Simulation summary

[DFT-r2SCAN] BaCaSn (space group Pnma): root-mean-square displacement of tin atoms along a at 298 K = 0.112 Å, root-mean-square displacement of tin atoms along b at 298 K = 0.106 Å, rms displacement of Sn along c at 298 K = 0.113 Å
[DFT-r2SCAN] Tb4N2Se3 (space group C2/m): root-mean-square displacement of terbium atoms along a at 298 K = 0.078 Å, root-mean-square displacement of terbium atoms along b at 298 K = 0.072 Å, rms displacement of Tb along c at 298 K = 0.075 Å, root-mean-square displacement of nitrogen atoms along a at 298 K = 0.088 Å, root-mean-square displacement of nitrogen atoms along b at 298 K = 0.078 Å, rms displacement of N along c at 298 K = 0.082 Å
[DFT-r2SCAN] Y2BeO4 (space group Pnma): root-mean-square displacement of yttrium atoms along a at 298 K = 0.063 Å, root-mean-square displacement of yttrium atoms along b at 298 K = 0.061 Å, rms displacement of Y along c at 298 K = 0.082 Å, root-mean-square displacement of beryllium atoms along a at 298 K = 0.073 Å, root-mean-square displacement of beryllium atoms along b at 298 K = 0.083 Å, rms displacement of Be along c at 298 K = 0.075 Å
[r²SCAN+rVV10] BaMgMnTe3 (space group Cmcm): root-mean-square displacement of barium atoms along a at 298 K = 0.105 Å, root-mean-square displacement of barium atoms along b at 298 K = 0.118 Å, rms displacement of Ba along c at 298 K = 0.153 Å, root-mean-square displacement of magnesium atoms along a at 298 K = 0.139 Å, root-mean-square displacement of magnesium atoms along b at 298 K = 0.156 Å, rms displacement of Mg along c at 298 K = 0.124 Å
[DFT-r2SCAN] PbSb2O6 (space group P-31m): rms displacement of Pb along c at 298 K = 0.095 Å, rms displacement of Pb perpendicular to c at 298 K = 0.103 Å, rms displacement of Sb along c at 298 K = 0.082 Å, rms displacement of Sb perpendicular to c at 298 K = 0.061 Å, rms displacement of O along c at 298 K = 0.097 Å, rms displacement of O perpendicular to c at 298 K = 0.087 Å
[r²SCAN+rVV10] RbGaS2 (space group C2/c): root-mean-square displacement of rubidium atoms along a at 298 K = 0.154 Å, root-mean-square displacement of rubidium atoms along b at 298 K = 0.154 Å, rms displacement of Rb along c at 298 K = 0.129 Å, root-mean-square displacement of gallium atoms along a at 298 K = 0.102 Å, root-mean-square displacement of gallium atoms along b at 298 K = 0.102 Å, rms displacement of Ga along c at 298 K = 0.108 Å
[DFT-r2SCAN] defect chalcopyrite HgGa2S4: rms displacement of Hg along c at 298 K = 0.156 Å, rms displacement of Hg perpendicular to c at 298 K = 0.133 Å, rms displacement of Ga along c at 298 K = 0.102 Å, rms displacement of Ga perpendicular to c at 298 K = 0.106 Å, rms displacement of S along c at 298 K = 0.109 Å, rms displacement of S perpendicular to c at 298 K = 0.107 Å
[r²SCAN+rVV10] InS (space group C2/m): root-mean-square displacement of indium atoms along a at 298 K = 0.087 Å, root-mean-square displacement of indium atoms along b at 298 K = 0.112 Å, rms displacement of In along c at 298 K = 0.139 Å, root-mean-square displacement of sulfur atoms along a at 298 K = 0.106 Å, root-mean-square displacement of sulfur atoms along b at 298 K = 0.105 Å, rms displacement of S along c at 298 K = 0.114 Å
[DFT-r2SCAN] Gd3NbO7 (space group Pnma): root-mean-square displacement of oxygen atoms along a at 298 K = 0.081 Å, root-mean-square displacement of oxygen atoms along b at 298 K = 0.092 Å, rms displacement of O along c at 298 K = 0.110 Å
[DFT-r2SCAN] X1-Tm2SiO5: root-mean-square displacement of oxygen atoms along a at 298 K = 0.083 Å, root-mean-square displacement of oxygen atoms along b at 298 K = 0.075 Å, rms displacement of O along c at 298 K = 0.082 Å
[DFT-r2SCAN] KNaPrTaO5 (space group P4/nmm): rms displacement of K along c at 298 K = 0.207 Å, rms displacement of K perpendicular to c at 298 K = 0.130 Å, rms displacement of Na along c at 298 K = 0.093 Å, rms displacement of Na perpendicular to c at 298 K = 0.096 Å, rms displacement of Pr along c at 298 K = 0.083 Å, rms displacement of Pr perpendicular to c at 298 K = 0.068 Å
[r²SCAN+rVV10] K2MoO2S2 (space group C2/c): root-mean-square displacement of potassium atoms along a at 298 K = 0.163 Å, root-mean-square displacement of potassium atoms along b at 298 K = 0.147 Å, rms displacement of K along c at 298 K = 0.161 Å, root-mean-square displacement of molybdenum atoms along a at 298 K = 0.136 Å, root-mean-square displacement of molybdenum atoms along b at 298 K = 0.114 Å, rms displacement of Mo along c at 298 K = 0.134 Å
[DFT-r2SCAN] Ag2In2SiS6 (space group Cc): root-mean-square displacement of silver atoms along a at 298 K = 0.174 Å, root-mean-square displacement of silver atoms along b at 298 K = 0.182 Å, rms displacement of Ag along c at 298 K = 0.189 Å, root-mean-square displacement of indium atoms along a at 298 K = 0.112 Å, root-mean-square displacement of indium atoms along b at 298 K = 0.133 Å, rms displacement of In along c at 298 K = 0.110 Å
[DFT-r2SCAN] ZnBeGe2N4 (space group I-4): rms displacement of N along c at 298 K = 0.061 Å, rms displacement of N perpendicular to c at 298 K = 0.060 Å
[DFT-r2SCAN] Ni2FeSe4 (space group C2/m): root-mean-square displacement of nickel atoms along a at 298 K = 0.096 Å, root-mean-square displacement of nickel atoms along b at 298 K = 0.085 Å, rms displacement of Ni along c at 298 K = 0.083 Å, root-mean-square displacement of iron atoms along a at 298 K = 0.100 Å, root-mean-square displacement of iron atoms along b at 298 K = 0.113 Å, rms displacement of Fe along c at 298 K = 0.110 Å
[r²SCAN+rVV10] ZnBeTe2 (space group Pmn21): root-mean-square displacement of zinc atoms along a at 298 K = 0.114 Å, root-mean-square displacement of zinc atoms along b at 298 K = 0.110 Å, rms displacement of Zn along c at 298 K = 0.113 Å, root-mean-square displacement of beryllium atoms along a at 298 K = 0.107 Å, root-mean-square displacement of beryllium atoms along b at 298 K = 0.107 Å, rms displacement of Be along c at 298 K = 0.106 Å
[DFT-r2SCAN] Li2PaWO6 (space group P-1): root-mean-square displacement of tungsten atoms along a at 298 K = 0.057 Å, root-mean-square displacement of tungsten atoms along b at 298 K = 0.058 Å, rms displacement of W along c at 298 K = 0.063 Å, root-mean-square displacement of oxygen atoms along a at 298 K = 0.087 Å, root-mean-square displacement of oxygen atoms along b at 298 K = 0.088 Å, rms displacement of O along c at 298 K = 0.096 Å
[DFT-r2SCAN] In3SnO6 (space group R-3): rms displacement of In along c at 298 K = 0.073 Å, rms displacement of In perpendicular to c at 298 K = 0.070 Å, rms displacement of Sn along c at 298 K = 0.068 Å, rms displacement of Sn perpendicular to c at 298 K = 0.065 Å, rms displacement of O along c at 298 K = 0.087 Å, rms displacement of O perpendicular to c at 298 K = 0.085 Å
[DFT-r2SCAN] Sr2LaCu2GaO7 (space group Ima2): root-mean-square displacement of copper atoms along a at 298 K = 0.089 Å, root-mean-square displacement of copper atoms along b at 298 K = 0.062 Å, rms displacement of Cu along c at 298 K = 0.061 Å, root-mean-square displacement of gallium atoms along a at 298 K = 0.065 Å, root-mean-square displacement of gallium atoms along b at 298 K = 0.078 Å, rms displacement of Ga along c at 298 K = 0.076 Å
[DFT-r2SCAN] BaCuSi2P3 (space group P2_1/m): root-mean-square displacement of silicon atoms along a at 298 K = 0.089 Å, root-mean-square displacement of silicon atoms along b at 298 K = 0.087 Å, rms displacement of Si along c at 298 K = 0.101 Å, root-mean-square displacement of phosphorus atoms along a at 298 K = 0.103 Å, root-mean-square displacement of phosphorus atoms along b at 298 K = 0.091 Å, rms displacement of P along c at 298 K = 0.102 Å
[DFT-r2SCAN] ZnPtF6 (space group R-3): rms displacement of Zn along c at 298 K = 0.091 Å, rms displacement of Zn perpendicular to c at 298 K = 0.097 Å, rms displacement of Pt along c at 298 K = 0.078 Å, rms displacement of Pt perpendicular to c at 298 K = 0.083 Å, rms displacement of F along c at 298 K = 0.119 Å, rms displacement of F perpendicular to c at 298 K = 0.113 Å
[r²SCAN+U] NaLaCoWO6 (space group P2_1): root-mean-square displacement of sodium atoms along a at 298 K = 0.122 Å, root-mean-square displacement of sodium atoms along b at 298 K = 0.138 Å, rms displacement of Na along c at 298 K = 0.134 Å, root-mean-square displacement of lanthanum atoms along a at 298 K = 0.071 Å, root-mean-square displacement of lanthanum atoms along b at 298 K = 0.074 Å, rms displacement of La along c at 298 K = 0.077 Å
[DFT-r2SCAN] CeFeGe3 (space group I4mm): rms displacement of Ce along c at 298 K = 0.083 Å, rms displacement of Ce perpendicular to c at 298 K = 0.084 Å, rms displacement of Fe along c at 298 K = 0.072 Å, rms displacement of Fe perpendicular to c at 298 K = 0.071 Å, rms displacement of Ge along c at 298 K = 0.085 Å, rms displacement of Ge perpendicular to c at 298 K = 0.089 Å
[DFT-r2SCAN] SrMg(SO4)2 (space group R-3): rms displacement of O along c at 298 K = 0.106 Å, rms displacement of O perpendicular to c at 298 K = 0.096 Å
[DFT-r2SCAN] Rb2LiVO4 (space group Cmc2_1): root-mean-square displacement of vanadium atoms along a at 298 K = 0.102 Å, root-mean-square displacement of vanadium atoms along b at 298 K = 0.121 Å, rms displacement of V along c at 298 K = 0.110 Å, root-mean-square displacement of oxygen atoms along a at 298 K = 0.143 Å, root-mean-square displacement of oxygen atoms along b at 298 K = 0.160 Å, rms displacement of O along c at 298 K = 0.140 Å
[r²SCAN+rVV10] dehydroxylated pyrophyllite (Al2Si4O11) (space group P-1): root-mean-square displacement of oxygen atoms along a at 298 K = 0.099 Å, root-mean-square displacement of oxygen atoms along b at 298 K = 0.097 Å, rms displacement of O along c at 298 K = 0.102 Å
[r²SCAN+U] BaSrMnO4 (space group I4mm): rms displacement of Ba along c at 298 K = 0.064 Å, rms displacement of Ba perpendicular to c at 298 K = 0.068 Å, rms displacement of Sr along c at 298 K = 0.072 Å, rms displacement of Sr perpendicular to c at 298 K = 0.076 Å, rms displacement of Mn along c at 298 K = 0.057 Å, rms displacement of Mn perpendicular to c at 298 K = 0.056 Å
[r²SCAN+U] BiCo2BP2O10 (space group P2_1/m): root-mean-square displacement of bismuth atoms along a at 298 K = 0.074 Å, root-mean-square displacement of bismuth atoms along b at 298 K = 0.083 Å, rms displacement of Bi along c at 298 K = 0.066 Å, root-mean-square displacement of cobalt atoms along a at 298 K = 0.076 Å, root-mean-square displacement of cobalt atoms along b at 298 K = 0.074 Å, rms displacement of Co along c at 298 K = 0.073 Å
[DFT-r2SCAN] Ti3Sn7O20 (space group Cmmm): root-mean-square displacement of oxygen atoms along a at 298 K = 0.076 Å, root-mean-square displacement of oxygen atoms along b at 298 K = 0.078 Å, rms displacement of O along c at 298 K = 0.064 Å
[DFT-r2SCAN] Pr2O2(CN2) (space group P-3m1): rms displacement of N along c at 298 K = 0.083 Å, rms displacement of N perpendicular to c at 298 K = 0.117 Å
[r²SCAN+rVV10] Cs2Te5 (space group Cmcm): root-mean-square displacement of cesium atoms along a at 298 K = 0.169 Å, root-mean-square displacement of cesium atoms along b at 298 K = 0.184 Å, rms displacement of Cs along c at 298 K = 0.157 Å, root-mean-square displacement of tellurium atoms along a at 298 K = 0.157 Å, root-mean-square displacement of tellurium atoms along b at 298 K = 0.169 Å, rms displacement of Te along c at 298 K = 0.143 Å
[DFT-r2SCAN] bertrandite Be4Si2O7(OH)2: root-mean-square displacement of beryllium atoms along a at 298 K = 0.075 Å, root-mean-square displacement of beryllium atoms along b at 298 K = 0.073 Å, rms displacement of Be along c at 298 K = 0.070 Å, root-mean-square displacement of hydrogen atoms along a at 298 K = 0.141 Å, root-mean-square displacement of hydrogen atoms along b at 298 K = 0.165 Å, rms displacement of H along c at 298 K = 0.164 Å